First-principles data

Rh$_{4}$InSb$_{3}$ [Pm, No. 6] | r2SCAN | theoretical VBM–CBM gap 0.00 eV
La$_{3}$MgN(211) surface [Pm-3m, No. 221] | PBEsol | surface formation energy 0.96 J m-2
NbNiCu [Immm] | r2SCAN | n(Nb 4d) per atom summed over filled states 4.5 | centre of gravity of the occupied Nb 4d states with respect to the Fermi energy -2.39 eV | n(Ni 3d) per atom summed over filled states 8.8 | centre of gravity of the occupied Ni 3d states with respect to the Fermi energy -1.69 eV | n(Cu 3d) per atom summed over filled states 9.6 | centre of gravity of the occupied Cu 3d states with respect to the Fermi energy -3.25 eV
MoMnInC [P-3m1, No. 164] | r2SCAN with spin–orbit coupling | magnetic anisotropy energy density 0.39 MJ/m³ | anisotropy field B$_{a}$ 1.9 T | dimensionless magnetic hardness (κ) 1.37 | upper bound on (BH)_max 52 kJ/m³ | spin part of the magnetisation 0.51 T
Y$_{2}$Ir$_{2}$Zn$_{15}$ [R-3m, No. 166] | r2SCAN | average volume per atom 15.4 Å³/atom
Mg$_{2}$MoO$_{4}$(SeO$_{3}$) [P2$_{1}$, No. 4] | r2SCAN | powder d$_{eff}$ 0.57 pm/V | maximum SHG coefficient d for parallel pump and harmonic polarizations 0.90 pm/V | Miller's delta 0.065 pm/V
NbVCu$_{8}$ [Cmmm, No. 65] | LDA | average DOS within approximately ±0.2 eV of the Fermi level 0.572 states/eV per atom
CsLiTeCl$_{6}$ [P312, No. 149], at 8 GPa | LDA | theoretical minimum direct energy gap 2.041 eV
Y$_{3}$CrAl$_{3}$Ge$_{2}$ [P-62m, No. 189] | r2SCAN | 11 component of the elastic stiffness tensor in Voigt notation 159 GPa | 12 component of the elastic stiffness tensor in Voigt notation 39.2 GPa | 13 component of the elastic stiffness tensor in Voigt notation 52.9 GPa | 33 component of the elastic stiffness tensor in Voigt notation 177 GPa | 44 component of the elastic stiffness tensor in Voigt notation 86.2 GPa
tetragonal NdOBr(001) with a cubic KMgF$_{3}$(100) overlayer | r2SCAN+rVV10 | W$_{sep}$ 0.363 J m-2 | smallest cross-interface atomic separation 2.84 Å | interface dipole 0.713 eV
NaCuPaSe$_{4}$ [P2$_{1}$/m, No. 11] | r2SCAN | ΔE$_{f}$ -1.14 eV atom⁻¹
TaCoRuSn [F-43m] | r2SCAN | local magnetic moment on Ta 0.07 μB | local magnetic moment on Co 1.65 μB | local magnetic moment on Ru 0.32 μB
BiGaO$_{3}$ [R-3, No. 148] | HSE06 | theoretical min. direct gap 4.23 eV | theoretical band gap with SOC 4.03 eV | theoretical smallest direct gap including spin–orbit coupling (SOC) 4.09 eV
KLi$_{6}$RhO$_{6}$ [R-3m, No. 166] | r2SCAN | spectral width of the indefinite-permittivity range 0.08 eV | mean interband ε″ (800–2500 nm) 0.53
a-Sn-Mg-O (cation ratio Sn:Mg = 70:30) | r2SCAN+rVV10 (remark: a learned potential made the glass) | mass per unit volume 5.84 g/cm³
half-Heusler ZrRhSb, hole carriers | r2SCAN with spin–orbit coupling (remark: The undoped crystal's own electrons and holes change the coefficient by 10 μV/K or more up to 10¹⁸ per cm³ at 900 K, and the second set's often at heavier doping and lower temperature too. Those values hang on the gap, and on giving electrons and holes the same relaxation time. HSE06 gives these bands a gap of 1.49 eV) | thermoelectric power (TEP) at 900 K with doping of 1e+18 per cubic centimetre 689 μV/K | thermoelectric power (TEP) at 900 K with doping of 1e+19 per cubic centimetre 514 μV/K | thermoelectric power (TEP) at 900 K with doping of 1e+20 per cubic centimetre 321 μV/K | thermoelectric power (TEP) at 900 K with doping of 1e+21 per cubic centimetre 162 μV/K